Calculated properties

According to r²SCAN, a Fe3Ca/a-HfO2 stack (remark: a learned potential made the glass) has a vacuum work function of the electrode cleaved from the insulator of 2.86 eV and an ideal work of separation with unrelaxed surfaces of 2.60 J/m².
According to r²SCAN, a crystalline Zr3WN4/a-Al2O3 stack, with 4.5 O/nm² at the interface (remark: a learned potential made the glass) has a vacuum work function of the electrode cleaved from the insulator of 5.151 eV.
According to r²SCAN, a crystalline Ru/a-Al2O3 stack, with 7 O/nm² at the interface (remark: a learned potential made the glass) has a vacuum work function of the electrode cleaved from the insulator of 6.021 eV and an ideal work of separation with unrelaxed surfaces of 1.126 J/m².
According to r²SCAN, a largely disordered LaRu/a-HfO2 stack, with 7 O/nm² at the interface (remark: a learned potential made the glass) has a vacuum work function of the electrode cleaved from the insulator of 2.718 eV.
At the r²SCAN level, a crystalline Ni3Ta/a-Al2O3 stack (remark: a learned potential made the glass) shows a vacuum work function of the electrode cleaved from the insulator of 4.366 eV and an ideal work of separation with unrelaxed surfaces of 2.826 J/m².
At the r²SCAN level, crystalline MoZr on amorphous ZrO2 (remark: a learned potential made the glass) shows a vacuum work function of the electrode cleaved from the insulator of 3.842 eV and an ideal work of separation with unrelaxed surfaces of 3.772 J/m².
According to r²SCAN, a crystalline MoTa/a-HfSiO4 stack, with 2 O/nm² at the interface (remark: a learned potential made the glass) has a vacuum work function of the electrode cleaved from the insulator of 4.719 eV and an ideal work of separation with unrelaxed surfaces of 1.732 J/m².
At the r²SCAN level, a Mo3Ru/a-ZrO2 stack (remark: a learned potential made the glass) shows a vacuum work function of the electrode cleaved from the insulator of 4.134 eV and an ideal work of separation with unrelaxed surfaces of 2.948 J/m².